Calculated properties

Compound & Symmetry & Theory & Result \\
\hline
ordered Sn0.125Si0.875 & R3m, #160 & GFN1-xTB (tight binding) & volume of the conventional unit cell (hexagonal axes) 552.8 Å³; number of atoms in the cell 24 \\
Be & P6_3/mmc, #194 & PBE0 & volume of the conventional unit cell 15.74 Å³; number of atoms in the cell 2 \\
NaZr2Cl6 & P-31m, #162 & SevenNet-0 (machine-learned potential) & volume of the conventional unit cell (9 atoms) 227.3 Å³ \\
BaTiO3 & Amm2, #38 & DFT (PBEsol) & volume of the conventional unit cell (10 atoms) 126.8 Å³ \\
Mn4Nb2O9 & P-3c1, #165 & B3LYP & volume of the conventional unit cell (30 atoms) 358.5 Å³ \\
Zr3Au & P4/mmm, #123 & DFT-LDA & volume of the conventional unit cell 81.16 Å³; number of formula units Z 1 \\
CeAsO3 & P2_1/c, #14 & r2SCAN+U & volume of the conventional unit cell 574.4 Å³; number of formula units Z 8; volume per atom 14.36 Å³ \\
3R-WS2 & - & SCAN+rVV10 & volume of the conventional unit cell (hexagonal axes) 161.7 Å³; number of formula units Z 3; volume per atom 17.97 Å³ \\
ordered Hg0.75Zn0.25S & Amm2, #38 & HSE06 hybrid DFT & volume of the conventional unit cell 390.2 Å³; number of atoms in the cell 16 \\
Li2BaS2 & I4/mmm, #139 & r2SCAN meta-GGA & volume of the conventional unit cell 203.3 Å³; number of formula units Z 2; volume per atom 20.33 Å³ \\
P2Se5 & P2_1/c, #14 & AM05 & volume of the conventional unit cell 866.3 Å³; number of formula units Z 4 \\
La2FeAlO6 & R-3, #148 & r2SCAN+U & volume of the conventional unit cell (hexagonal axes, 30 atoms) 347.1 Å³; volume per atom 11.57 Å³ \\
MgHfGa2 & P4/mmm, #123 & PET-OMAD-S (machine-learned potential) & volume of the conventional unit cell 69.15 Å³; number of atoms in the cell 4 \\
PtCu & P63/mmc & r2SCAN meta-GGA & volume of the conventional unit cell 54.52 Å³; number of formula units Z 2 \\
TlGa3As4 & I-42m, #121 & r2SCAN+rVV10 & volume of the conventional unit cell 386.7 Å³; number of formula units Z 2; volume per atom 24.17 Å³ \\
MgO & R-3m, #166 & DFT (PBEsol) & volume of the conventional unit cell (hexagonal axes, Z = 24) 453.6 Å³ \\